DFT results

formula & symmetry & system & method & result \\
\hline
BiIn$_2$S$_4$ & No. 74 & uniaxial strain ∥ [010]: +1.5% & DFT (r2SCAN) & longest S bond length in the first coordination shell 2.831 angstrom; mean lateral strain ε$_{lat}$ -0.651 % \\
CdCu$_2$GeS$_2$Se$_2$ & No. 42 & - & hybrid DFT (HSE06) & longest S bond length in the first coordination shell 2.579 angstrom \\